Simulation summary

Q: What does r2SCAN+rVV10 give for tetragonal ordered CdTe₀.₂₅Se₀.₂₅S₀.₅ (I-42m, no. 121)?
A: The Cd-projected ⟨ω_ph⟩ is 98 cm-1, the Te-projected ⟨ω_ph⟩ is 114 cm-1, the Se-projected ⟨ω_ph⟩ is 150 cm-1 and the S-projected ⟨ω_ph⟩ is 239 cm-1.

Task: estimate the r2SCAN+U result for monoclinic Cr(BF₄)₂ (C2/c, no. 15).
Answer: Cr-projected ⟨ω_ph⟩ 212 cm-1, B-projected ⟨ω_ph⟩ 896 cm-1 and F-projected ⟨ω_ph⟩ 365 cm-1

Q: What does r2SCAN+U give for MnCr2SnO6 (R3)?
A: The Mn-projected ⟨ω_ph⟩ is 195 cm-1, the Cr-projected ⟨ω_ph⟩ is 311 cm-1, the Sn-projected ⟨ω_ph⟩ is 209 cm-1 and the O-projected ⟨ω_ph⟩ is 464 cm-1.

Task: estimate the r2SCAN result for rhombohedral Tm₆UO₁₂ (R-3, no. 148).
Answer: Tm-projected ⟨ω_ph⟩ 142 cm-1, U-projected ⟨ω_ph⟩ 176 cm-1 and O-projected ⟨ω_ph⟩ 419 cm-1

Q: What does r2SCAN+rVV10 give for monoclinic In₄Se₃S₂ (C2/m, no. 12)?
A: The In-projected ⟨ω_ph⟩ is 101 cm-1, the Se-projected ⟨ω_ph⟩ is 122 cm-1 and the S-projected ⟨ω_ph⟩ is 210 cm-1.

Q: What does r2SCAN+rVV10 give for trigonal AgInP₂Se₆ (P-31c, no. 163)?
A: The Ag-projected ⟨ω_ph⟩ is 52 cm-1, the In-projected ⟨ω_ph⟩ is 106 cm-1, the P-projected ⟨ω_ph⟩ is 369 cm-1 and the Se-projected ⟨ω_ph⟩ is 137 cm-1.

Q: What does r2SCAN give for orthorhombic BaAgAuS₂ (Cmme, no. 67)?
A: The Ag-projected ⟨ω_ph⟩ is 64 cm-1, the Ba-projected ⟨ω_ph⟩ is 72 cm-1, the Au-projected ⟨ω_ph⟩ is 73 cm-1 and the S-projected ⟨ω_ph⟩ is 205 cm-1.

Task: estimate the r2SCAN result for orthorhombic TlH₂PO₃ (Pna2₁, no. 33).
Answer: Tl-projected ⟨ω_ph⟩ 48 cm-1, H-projected ⟨ω_ph⟩ 1505 cm-1, P-projected ⟨ω_ph⟩ 558 cm-1 and O-projected ⟨ω_ph⟩ 449 cm-1

Q: What does r2SCAN give for rhombohedral CsNbF₆ (R-3, no. 148)?
A: The Cs-projected ⟨ω_ph⟩ is 56 cm-1, the Nb-projected ⟨ω_ph⟩ is 263 cm-1 and the F-projected ⟨ω_ph⟩ is 283 cm-1.

Task: estimate the r2SCAN+rVV10 result for cotunnite-type SnCl2 (Pnma).
Answer: Sn-projected ⟨ω_ph⟩ 76 cm-1 and Cl-projected ⟨ω_ph⟩ 143 cm-1

Task: estimate the r2SCAN+U result for Ba3CoSn2O9 (P-3m1).
Answer: Ba-projected ⟨ω_ph⟩ 111 cm-1, Co-projected ⟨ω_ph⟩ 214 cm-1, Sn-projected ⟨ω_ph⟩ 211 cm-1 and O-projected ⟨ω_ph⟩ 359 cm-1

Task: estimate the r2SCAN+rVV10 result for tetragonal AgCuHgGeSe₄ (I-4, no. 82).
Answer: mean phonon frequency 131 cm-1, Debye characteristic temperature from the first moment of the phonon spectrum 252 K, maximum phonon gap 42 cm-1, energy of zero-point lattice vibrations 24.4 meV per atom and isochoric specific heat capacity (298 K) 0.251 J g⁻¹ K⁻¹

Q: What does r2SCAN+rVV10 give for 4H-NbSe₂?
A: The Nb-projected ⟨ω_ph⟩ is 175 cm-1 and the Se-projected ⟨ω_ph⟩ is 166 cm-1.

Task: estimate the r2SCAN result for orthorhombic KFe₂Se₃ (Cmcm, no. 63).
Answer: K-projected ⟨ω_ph⟩ 68 cm-1, Fe-projected ⟨ω_ph⟩ 205 cm-1 and Se-projected ⟨ω_ph⟩ 133 cm-1

Task: estimate the r2SCAN+rVV10 result for TmBi (Fm-3m).
Answer: Tm-projected ⟨ω_ph⟩ 92 cm-1 and Bi-projected ⟨ω_ph⟩ 90 cm-1

Task: estimate the r2SCAN result for orthorhombic MgSeO₄ (Pnma, no. 62).
Answer: Mg-projected ⟨ω_ph⟩ 289 cm-1, Se-projected ⟨ω_ph⟩ 348 cm-1 and O-projected ⟨ω_ph⟩ 472 cm-1

Q: What does r2SCAN give for hexagonal ZnWN₂ (P6₃mc, no. 186)?
A: The Zn-projected ⟨ω_ph⟩ is 180 cm-1, the W-projected ⟨ω_ph⟩ is 217 cm-1 and the N-projected ⟨ω_ph⟩ is 591 cm-1.

Q: What does r2SCAN give for rhombohedral BiCd₂SbO₆ (R3, no. 146)?
A: The Bi-projected ⟨ω_ph⟩ is 104 cm-1, the Cd-projected ⟨ω_ph⟩ is 125 cm-1, the Sb-projected ⟨ω_ph⟩ is 229 cm-1 and the O-projected ⟨ω_ph⟩ is 388 cm-1.

Task: estimate the r2SCAN result for monoclinic Cu₂SiSe₃ (Cc, no. 9).
Answer: Cu-projected ⟨ω_ph⟩ 120 cm-1, Si-projected ⟨ω_ph⟩ 333 cm-1 and Se-projected ⟨ω_ph⟩ 162 cm-1

Q: What does r2SCAN give for Ir2O2F3 (C2/c)?
A: The Ir-projected ⟨ω_ph⟩ is 197 cm-1, the O-projected ⟨ω_ph⟩ is 543 cm-1 and the F-projected ⟨ω_ph⟩ is 353 cm-1.

Task: estimate the r2SCAN+rVV10 result for monoclinic Ag₂Te₂S (C2/m, no. 12).
Answer: Ag-projected ⟨ω_ph⟩ 78 cm-1, Te-projected ⟨ω_ph⟩ 94 cm-1 and S-projected ⟨ω_ph⟩ 217 cm-1

Task: estimate the r2SCAN+U result for monoclinic SrNiPuO₆ (C2/c, no. 15).
Answer: Sr-projected ⟨ω_ph⟩ 128 cm-1, Ni-projected ⟨ω_ph⟩ 270 cm-1, Pu-projected ⟨ω_ph⟩ 167 cm-1 and O-projected ⟨ω_ph⟩ 398 cm-1

Task: estimate the r2SCAN result for cubic La₃In₂Ga₃O₁₂ (Ia-3d, no. 230).
Answer: La-projected ⟨ω_ph⟩ 139 cm-1, In-projected ⟨ω_ph⟩ 176 cm-1, Ga-projected ⟨ω_ph⟩ 246 cm-1 and O-projected ⟨ω_ph⟩ 419 cm-1

Task: estimate the r2SCAN result for triclinic CaAsP₂ (P-1, no. 2).
Answer: mean phonon frequency 220 cm-1, Debye characteristic temperature from the first moment of the phonon spectrum 422 K, maximum phonon gap 55 cm-1, energy of zero-point lattice vibrations 40.9 meV per atom and isochoric specific heat capacity (298 K) 0.505 J g⁻¹ K⁻¹